First-principles data

| Formula | Symmetry | Method | Result |
|---|---|---|---|
| Rb2AgPtBr6 | No. 139 | HSEsol | cell volume (Z = 4) 1184 Å³ |
| moganite (SiO2) | - | LDA | unit cell volume 399.3 Å³; number of formula units Z 12 |
| Bi3Sb2Se | No. 12 | SOGGA | unit cell volume 353.7 Å³; number of formula units Z 2 |
| InGa3N4 | No. 186 | r²SCAN | unit cell volume 197.3 Å³; number of formula units Z 2 |
| Ba3MoSe6 | C2/m | PBEsol | unit cell volume (Z = 2) 589.2 Å³ |
| Sc2BiNiO6 | R3 | PBEsol | volume of the unit cell (hexagonal axes, Z = 3) 349.1 Å³ |
| Sr2RhHg | No. 225 | PBEsol | unit cell volume (Z = 4) 412.3 Å³ |
| Hf2Ni | No. 140 | SevenNet-l3i5 (machine-learned potential) | unit cell volume (12 atoms) 214.6 Å³; volume per atom 17.89 Å³ |
| Na2CdPbO4 | No. 121 | HSE06 | cell volume (Z = 2) 265.1 Å³; volume per atom 16.57 Å³ |
| HfZrSe2Te2 | No. 10 | rVV10 | unit cell volume (6 atoms) 173.1 Å³ |
| Cr5V3O16 | No. 5 | r2SCAN+U | unit cell volume 466.1 Å³; number of formula units Z 2 |
| V2Se3SH2 | No. 6 | optB88-vdW | unit cell volume 120.9 Å³; number of atoms in the cell 8 |